Computed values

Na2PdS2 in Cmc21 by r²SCAN shifted to the HSE06 gap -> calculated absorption onset relative to the band gap 0.59 eV, absorption threshold for vertical transitions at α = 10 μm⁻¹ 2.76 eV, direct-transition absorption coefficient α(589 nm) 0.00 per μm, limiting efficiency of a 0.5-micrometre-thick solar cell based on the direct absorption spectrum 7.6 %